crystal, symmetry, functional, calculated minimum vertical band gap [eV]
AgAlSiS4, I-4, DFT (r2SCAN), 3.431